First-principles data

[HSE06@PBE] zinc-blende GaP (F-43m), -0.5% biaxial strain in the (001) plane: calculated band-gap energy = 2.20 eV; vs measured: unstrained GaP (zinc blende, F-43m): band gap 2.26 eV (indirect)
[HSEsol] Al16Ba5S29 (P1, triclinic): calculated band-gap energy = 3.64 eV